Simulation summary

1. Gd8MnAl7O24 [P-1]: HSE06 unit cell volume (Z = 1) 420.4 Å³
2. Zr2Si3C3Sn2 [R3m]: MACE-MPA-0 (machine-learned potential) unit cell volume (hexagonal axes) 515.0 Å³, number of atoms in the cell 30
3. YLuTi2N2O4 [C2]: MACE-MPA-0 (machine-learned potential) unit cell volume 234.7 Å³, number of atoms in the cell 20
4. half-Heusler ZrIrSb: r²SCAN unit cell volume (12 atoms) 253.8 Å³
5. La4SnPb3O4 [I4mm]: PBEsol unit cell volume (24 atoms) 558.9 Å³, volume per atom 23.29 Å³
6. TlHfS2Cl [P21/m]: PBEsol unit cell volume (10 atoms) 254.9 Å³
7. ScHfYTi5 [Amm2]: r²SCAN unit cell volume (16 atoms) 325.2 Å³
8. SrCa3Ni4(SO4)8 [C2]: r²SCAN+U unit cell volume 1177 Å³, number of formula units Z 2, volume per atom 12.26 Å³
9. FeV2O6 [C2/m]: r²SCAN+U unit cell volume (18 atoms) 203.8 Å³, volume per atom 11.32 Å³
10. MgPd2Ga [Fm-3m]: PBE unit cell volume 245.9 Å³, number of formula units Z 4
11. Pb3Mg3S2Se4 [P4mm]: r²SCAN unit cell volume (Z = 1) 296.6 Å³
12. Ba2Fe4CP3 [Amm2]: r²SCAN unit cell volume (20 atoms) 357.0 Å³, volume per atom 17.85 Å³
13. Ca2Zn3Al [Cm]: HISS unit cell volume (12 atoms) 262.9 Å³
14. Sc2Bi2Sb2Te9 [Cm]: PET-OMAD-S+D3(BJ) (machine-learned potential) unit cell volume 886.5 Å³, number of formula units Z 2
15. PbSi2 [C2/m]: PBE unit cell volume 318.2 Å³, number of formula units Z 4
16. In2NP [Pmc21]: SevenNet-l3i5+D3(BJ) (machine-learned potential) unit cell volume (Z = 2) 159.4 Å³